Q: What does HSE06 give for MnIn2Br6Cl2 (space group C2/m, monoclinic)?
A: The computed band gap is 3.40 eV.

Task: estimate the r²SCAN+rVV10 result for the KAlTe2(100) surface (space group I4/mcm, tetragonal) (top layer Te, then KAl, from the bulk band edges).
Answer: surface ionization energy 5.65 eV

Task: estimate the r2SCAN result for RbSm3F10 (space group Fm-3m, cubic) (600 K).
Answer: median free path (heat carriers) 22 nm, median speed (heat carriers) 2.4 km/s and median lifetime (heat carriers) 5.5 ps

Task: estimate the r2SCAN result for Be3P2 (space group P-421m).
Answer: magnetic moment 0.00 μB/atom

Q: What does r2SCAN give for CsRb2CrH6 (space group Fm-3m, cubic)?
A: The electron density of states mass is 1.4 m_e, the effective density of conduction states at 300 K is 4.3e+19 per cm³, the distance to the next conduction band of its spin is 0.70 eV and the distance to the next valence band of its spin is 0.00 eV.

Q: What does r2SCAN give for EuYF5 (space group C2/c, monoclinic)?
A: The nearest neighbours (Y–F) is 2.24 Å and the nearest neighbours (Eu–F) is 2.54 Å.

Q: What does r²SCAN+U give for Ba2CaFeO6 (space group Fm-3m, cubic) (600 K) (remark: metallic, and in good metals electrons carry most of the heat; the lattice part leaves out scattering by electrons, so may be too high)?
A: The lattice thermal conductivity is 2.1 W/(m K), the isotopically pure lattice thermal conductivity is 2.1 W/(m K), the lattice thermal conductivity in 100 nm grains is 1.6 W/(m K), the lattice thermal diffusivity is 0.75 mm²/s, the isochoric heat capacity is 2.82 MJ/(m³ K) and the heat capacity weighted anharmonic linewidth percent of frequency is 7.4.

Q: What does r²SCAN, intrinsic part, bands filled at 300 K give for BiSb2Te4 (space group R-3m, rhombohedral)?
A: The spin Hall conductivity in r2SCAN with the spin along its own flow is 13 ħ/e S/cm and the spin Hall conductivity in r2SCAN is 134 ħ/e S/cm.